Cs3La3HfS8 (R-3m) | r²SCAN+rVV10 | hole mass (in the ab plane): 1.5 m_e | hole mass (along c): 4.9 m_e
Cs$_2$RbHgH$_5$ (I4/mcm, tetragonal) | r²SCAN | hole mass (in the ab plane): 0.90 m_e | hole mass (along c): 1.5 m_e
B2NP (Pmn21), (100) surface, 4.3 Å film | r²SCAN | surface electron affinity: 5.0 eV
Sr2Mn2Si2C (C2/m) | r²SCAN | volume: 19 Å³ per atom
ordered PtTe$_{1.5}$S$_{0.5}$ (C2/m, monoclinic) | r²SCAN+rVV10 | interband ε2 (3 eV): 12 | interband ε2 (5 eV): 5.6
ordered Rb$_{0.25}$Li$_{0.75}$TaO$_3$ (Im-3, cubic) | GGA-PBEsol | shear modulus (Hill average): 113.3 GPa | Young's modulus (Hill average): 264.9 GPa | elastic constant C11: 352.9 GPa | elastic constant C12: 23.32 GPa | elastic constant C44: 87.85 GPa
GaCrVO$_6$ (P4$_2$nm, tetragonal) | r²SCAN+U | volume: 10 Å³ per atom
La$_3$AgSiSe$_7$ (P6$_3$, hexagonal) | r²SCAN | rms displacement along one axis at 298 K (Ag): 0.125 Å | rms displacement along one axis at 298 K (La): 0.094 Å | rms displacement along one axis at 298 K (Si): 0.090 Å | rms displacement along one axis at 298 K (Se): 0.097 Å
TiPdAuGa (F-43m, cubic) | r²SCAN | plasma frequency: 4.61 eV | rms Fermi velocity: 5.01 ×10⁵ m/s | resistivity times mean free path: 11.9 ×10⁻¹⁶ Ω m²
Na$_3$SF (Pnma, orthorhombic) | r²SCAN+rVV10 | shear modulus: 21 GPa | Young's modulus: 53 GPa
NdRh3C (Pm-3m) | r²SCAN | resistivity rise at 300 K: 0.38 % per K | resistivity at 77 K: 3.7 μΩ cm | resistivity of 8nm wire along best of three axes at 300 K: 120 μΩ cm | current weighted mean free path at 300 K: 32 nm | Drude lifetime at 300 K: 30 fs | electronic thermal conductivity by Wiedemann Franz at 300 K: 31 W/(m K)
HfSnSe4 (P-3m1) | DFT-LDA | volume: 24 Å³ per atom